Computed values

With r²SCAN+rVV10 with HSE06 band edges, we obtain for a film of orthorhombic Sr$_{2}$Nb$_{2}$O$_{7}$(010) on half-Heusler VFeSb(110) an E$_{v}$(Sr$_{2}$Nb$_{2}$O$_{7}$) - E$_{v}$(VFeSb) of -3.32 eV and an E$_{c}$(Sr$_{2}$Nb$_{2}$O$_{7}$) - E$_{c}$(VFeSb) of -0.709 eV. With r²SCAN+rVV10 with HSE06 band edges, we obtain for P63/mmc LiNbO2(0001) on Aea2 Si2CN4(100) an E$_{v}$(LiNbO$_{2}$) - E$_{v}$(Si$_{2}$CN$_{4}$) of 3.28 eV and an E$_{c}$(LiNbO$_{2}$) - E$_{c}$(Si$_{2}$CN$_{4}$) of -0.125 eV. Calculations on a film of monoclinic ScAl$_{3}$N$_{4}$(010) [wurtzite (11-20)] on orthorhombic CaNb$_{2}$O$_{4}$(010) with r²SCAN+rVV10 with HSE06 band edges yield an E$_{v}$(ScAl$_{3}$N$_{4}$) - E$_{v}$(CaNb$_{2}$O$_{4}$) of -3.89 eV and an E$_{c}$(ScAl$_{3}$N$_{4}$) - E$_{c}$(CaNb$_{2}$O$_{4}$) of -0.94 eV. With r²SCAN+rVV10 with HSE06 band edges, we obtain for a film of cubic CdTe(110) on trigonal BaSb$_{2}$O$_{6}$(10-11) an E$_{v}$(CdTe) - E$_{v}$(BaSb$_{2}$O$_{6}$) of 3.21 eV and an E$_{c}$(CdTe) - E$_{c}$(BaSb$_{2}$O$_{6}$) of -0.36 eV. Calculations on a film of orthorhombic Sb$_{2}$S$_{3}$(100) on cubic Ca$_{3}$BiN(110) with r²SCAN+rVV10 with HSE06 band edges yield an E$_{v}$(Sb$_{2}$S$_{3}$) - E$_{v}$(Ca$_{3}$BiN) of -1.65 eV and an E$_{c}$(Sb$_{2}$S$_{3}$) - E$_{c}$(Ca$_{3}$BiN) of -0.57 eV. With r²SCAN+rVV10 with HSE06 band edges, we obtain for a film of cubic InAs(110) on cubic PbSe(110) an E$_{v}$(InAs) - E$_{v}$(PbSe) of -0.0904 eV and an E$_{c}$(InAs) - E$_{c}$(PbSe) of -0.110 eV. Calculations on R-3m RbLuS2(10-14) on R-3m TlBiS2(10-14) with r²SCAN+rVV10 with HSE06 band edges yield an E$_{v}$(RbLuS$_{2}$) - E$_{v}$(TlBiS$_{2}$) of -1.24 eV and an E$_{c}$(RbLuS$_{2}$) - E$_{c}$(TlBiS$_{2}$) of 1.60 eV. Calculations on a film of trigonal Mg$_{3}$Nb$_{6}$O$_{11}$(01-12) on cubic BaSnO$_{3}$(110) with r²SCAN+rVV10 with HSE06 band edges yield an E$_{v}$(Mg$_{3}$Nb$_{6}$O$_{11}$) - E$_{v}$(BaSnO$_{3}$) of 2.66 eV and an E$_{c}$(Mg$_{3}$Nb$_{6}$O$_{11}$) - E$_{c}$(BaSnO$_{3}$) of 1.26 eV. Calculations on Fm-3m NaBr(110) on Fm-3m SnF3(100), fit 2 with r²SCAN+rVV10 with HSE06 band edges yield an E$_{v}$(NaBr) - E$_{v}$(SnF$_{3}$) of 0.0708 eV and an E$_{c}$(NaBr) - E$_{c}$(SnF$_{3}$) of 1.44 eV. Calculations on F-43m GaP(110) on P-4m2 InGaP2(112) [zincblende (110)] with r²SCAN+rVV10 with HSE06 band edges yield an E$_{v}$(GaP) - E$_{v}$(InGaP$_{2}$) of -0.174 eV and an E$_{c}$(GaP) - E$_{c}$(InGaP$_{2}$) of 0.258 eV. With r²SCAN+rVV10 with HSE06 band edges, we obtain for a film of orthorhombic RuSb$_{2}$(010) on rhombohedral GeSb$_{2}$Te$_{4}$(0001) an E$_{v}$(RuSb$_{2}$) - E$_{v}$(GeSb$_{2}$Te$_{4}$) of -0.508 eV and an E$_{c}$(RuSb$_{2}$) - E$_{c}$(GeSb$_{2}$Te$_{4}$) of -0.214 eV. With r²SCAN+rVV10 with HSE06 band edges, we obtain for a film of cubic InAs(110) on TiO$_{2}$(110) (P4$_{2}$/mnm) an E$_{v}$(InAs) - E$_{v}$(TiO$_{2}$) of 1.92 eV and an E$_{c}$(InAs) - E$_{c}$(TiO$_{2}$) of -1.16 eV.